Calculated properties

| formula | symmetry | functional | result |
|---|---|---|---|
| Ni2Pt3Cu3 | Immm | r2SCAN meta-GGA | mean Bader charge (Ni) 0.26 e; mean Bader charge (Pt) -0.50 e; mean Bader charge (Cu) 0.33 e |
| C$_{26}$H$_{18}$Cl$_{6}$FeN$_{10}$S$_{2}$ | P$\bar{1}$ | r2SCAN+rVV10 | mean Bader charge (Fe) 1.36 e; mean Bader charge (C) 0.24 e; mean Bader charge (N) -0.88 e; mean Bader charge (H) 0.11 e; mean Bader charge (S) 0.16 e; mean Bader charge (Cl) -0.18 e |
| Ti-Ta-Mo compound TiTa$_{6}$Mo$_{2}$ | C2/m | r2SCAN meta-GGA | mean Bader charge (Ti) 1.13 e; mean Bader charge (Ta) 0.08 e; mean Bader charge (Mo) -0.80 e |
| Mo-Pt-Cu compound MoPt$_{4}$Cu | C2/m | r2SCAN meta-GGA | mean Bader charge (Mo) 1.12 e; mean Bader charge (Pt) -0.39 e; mean Bader charge (Cu) 0.43 e |
| Na2Nb2MoS6 | R32 | r2SCAN meta-GGA | mean Bader charge (Na) 0.86 e; mean Bader charge (Nb) 1.64 e; mean Bader charge (Mo) 1.17 e; mean Bader charge (S) -1.03 e |
| potassium vanadium sulfide (KV$_{10}$S$_{16}$) | P2/c | r2SCAN meta-GGA | mean Bader charge (K) 0.86 e; mean Bader charge (V) 1.51 e; mean Bader charge (S) -1.00 e |
| thorium protactinium selenide (Th$_{3}$PaSe$_{4}$) | I4/mmm | r2SCAN+rVV10 | mean Bader charge (Th) 1.68 e; mean Bader charge (Pa) 1.57 e; mean Bader charge (Se) -1.65 e |
| AcRbGeSe$_{4}$ | P2$_{1}$/m | r2SCAN+rVV10 | mean Bader charge (Rb) 0.83 e; mean Bader charge (Ac) 2.03 e; mean Bader charge (Ge) 1.00 e; mean Bader charge (Se) -0.97 e |
| ZnCrO4 | P21/c | r2SCAN meta-GGA | mean Bader charge (Zn) 1.47 e; mean Bader charge (Cr) 2.23 e; mean Bader charge (O) -0.93 e |
| Mn-Co-Al compound Mn$_{5}$Co$_{6}$Al | Cmmm | r2SCAN meta-GGA | mean Bader charge (Mn) 0.46 e; mean Bader charge (Co) -0.70 e; mean Bader charge (Al) 1.90 e |
| barium calcium rhenium oxide (Ba$_{2}$CaReO$_{6}$) | Fm$\bar{3}$m | r2SCAN meta-GGA | mean Bader charge (Ba) 1.60 e; mean Bader charge (Ca) 1.56 e; mean Bader charge (Re) 2.85 e; mean Bader charge (O) -1.27 e |
| yttrium manganese telluride (Y$_{2}$MnTe$_{4}$) | Fd$\bar{3}$m | r2SCAN+rVV10 | mean Bader charge (Y) 1.87 e; mean Bader charge (Mn) 1.03 e; mean Bader charge (Te) -1.19 e |
| AlAmTeO6 | P-31c | r2SCAN meta-GGA | mean Bader charge (Al) 2.59 e; mean Bader charge (Am) 2.26 e; mean Bader charge (Te) 3.44 e; mean Bader charge (O) -1.38 e |
| Ni5InTe | P4/mmm | r2SCAN meta-GGA | mean Bader charge (Ni) -0.09 e; mean Bader charge (In) 0.52 e; mean Bader charge (Te) -0.05 e |
| Pt-Cu-In compound Pt$_{6}$CuIn | P4/mmm | r2SCAN meta-GGA | mean Bader charge (Pt) -0.28 e; mean Bader charge (Cu) 0.51 e; mean Bader charge (In) 1.17 e |
| NaCdBi | P63mc | r2SCAN+rVV10 | mean Bader charge (Na) 0.83 e; mean Bader charge (Cd) 0.06 e; mean Bader charge (Bi) -0.89 e |
| Sr$_{2}$TeS | R$\bar{3}$m | r2SCAN+rVV10 | mean Bader charge (Sr) 1.50 e; mean Bader charge (Te) -1.46 e; mean Bader charge (S) -1.54 e |
| zirconium gallium tin nitride (Zr$_{4}$GaSnN$_{2}$) | P$\bar{6}$m2 | r2SCAN meta-GGA | mean Bader charge (Zr) 1.52 e; mean Bader charge (Ga) -1.15 e; mean Bader charge (Sn) -1.02 e; mean Bader charge (N) -1.97 e |
| PuOBr (plutonium(III) oxybromide) | P4/nmm | r2SCAN+U | mean Bader charge (Pu) 2.07 e; mean Bader charge (O) -1.33 e; mean Bader charge (Br) -0.74 e |
| Y-Ni-Ga compound Y$_{3}$Ni$_{2}$Ga$_{9}$ | Immm | r2SCAN meta-GGA | mean Bader charge (Y) 1.60 e; mean Bader charge (Ni) -0.59 e; mean Bader charge (Ga) -0.40 e |
| Sr-Mg-Au compound Sr$_{2}$Mg$_{3}$Au$_{2}$ | C2/m | r2SCAN meta-GGA | mean Bader charge (Sr) 1.29 e; mean Bader charge (Mg) 1.02 e; mean Bader charge (Au) -2.82 e |
| BiScWO6 | P-31c | r2SCAN meta-GGA | mean Bader charge (Bi) 2.12 e; mean Bader charge (Sc) 2.10 e; mean Bader charge (W) 3.13 e; mean Bader charge (O) -1.23 e |
| cubic perovskite YbCsF$_{3}$ | - | r2SCAN meta-GGA | mean Bader charge (Cs) 0.88 e; mean Bader charge (Yb) 1.70 e; mean Bader charge (F) -0.86 e |
| Mg3Ga2Cr12Se24 | I-4m2 | r2SCAN meta-GGA | mean Bader charge (Mg) 1.65 e; mean Bader charge (Ga) 1.09 e; mean Bader charge (Cr) 1.28 e; mean Bader charge (Se) -0.94 e |